Ca2P2Se6 (space group P21/c), temperature: 300, bands: hse06, carriers: electrons, doping: 19
functional: strained cells' levels (r2SCAN, without spin-orbit coupling)
electrons' deformation potential: 0.8 eV

Lu6UO12 (space group R-3)
functional: strained cells' levels (r2SCAN, without spin-orbit coupling)
electrons' deformation potential: 0.6 eV